DFT results

| Compound | Space group | Functional | Result |
|---|---|---|---|
| krypton difluoride | P21/c, monoclinic | r2SCAN+rVV10 | conventional cell volume (6 atoms) 104.3 Å³ |
| Rh2SrP2 | I4/mmm, tetragonal | r2SCAN meta-GGA | conventional cell volume 184.5 Å³; number of formula units Z 2; volume per atom 18.45 Å³ |
| palladium tetrafluoride | I41md, tetragonal | DFT-LDA | conventional cell volume 231.8 Å³; number of atoms in the cell 20 |
| VMnRbCl6 | P312, trigonal | SevenNet-l3i5 (machine-learned potential) | conventional cell volume 266.5 Å³; number of atoms in the cell 9 |
| PbHgMgGeAs4 | C2, monoclinic | r2SCAN meta-GGA | conventional cell volume (Z = 2) 436.9 Å³ |
| Ga3CoY2 | Cm, monoclinic | r2SCAN meta-GGA | conventional cell volume (Z = 2) 233.9 Å³ |
| LiInO | C2/m, monoclinic | GGA-PBE | conventional cell volume (Z = 8) 406.3 Å³ |
| Sn2ZnLa3 | Cmcm, orthorhombic | r2SCAN+rVV10 | conventional cell volume 734.6 Å³; number of atoms in the cell 24 |
| RbNaHgF6 | P312 | SevenNet-0 (machine-learned potential) | conventional cell volume (Z = 1) 187.8 Å³ |
| MnNiYLaO6 | Pc, monoclinic | r2SCAN meta-GGA | conventional cell volume (Z = 2) 224.8 Å³ |
| NbCuO3 | R-3c, rhombohedral | WC | conventional cell volume (hexagonal axes) 329.4 Å³; number of atoms in the cell 30; volume per atom 10.98 Å³ |
| ZnK2SiTe4 | I-42m, tetragonal | r2SCAN meta-GGA | conventional cell volume (16 atoms) 514.9 Å³; volume per atom 32.18 Å³ |
| carbon | Fmmm, orthorhombic | r2SCAN+rVV10 | conventional cell volume (8 atoms) 70.12 Å³ |
| Au2Rb3Cs3Ge8 | Pmm2, orthorhombic | DFT-LDA | conventional cell volume 512.7 Å³; number of formula units Z 1 |
| AuSbO4 | I-4, tetragonal | HSEsol | conventional cell volume 179.7 Å³; number of formula units Z 2; volume per atom 14.98 Å³ |
| Al7PAs6 | Imm2, orthorhombic | GFN1-xTB (tight binding) | conventional cell volume 605.1 Å³; number of atoms in the cell 28 |